{"formula": "SnGe3", "sg": "P-6m2, No. 187", "xc": "PBEsol", "conventional cell volume [Å³]": 205.7, "number of atoms in the cell": 8}
{"formula": "wilkmanite (trinickel tetraselenide)", "xc": "PBEsol", "volume of the unit cell [Å³]": 223.5, "number of formula units Z": 2, "volume per atom [Å³]": 15.97}
{"formula": "Zr3Al2C4", "sg": "R-3m, No. 166", "xc": "r2SCAN+rVV10", "unit cell volume (hexagonal axes, 27 atoms) [Å³]": 333.7}
{"formula": "SnGe", "sg": "Pmma, No. 51", "xc": "PBE", "unit cell volume [Å³]": 120.5, "number of formula units Z": 2, "volume per atom [Å³]": 30.13}